DFT results

1. monoclinic La$_{2}$Mn$_{2}$Ge$_{2}$N (C2/m): DFT-r2SCAN logarithmic volume derivative of the magnetic moment 0.50, bulk modulus of elasticity 79.7 GPa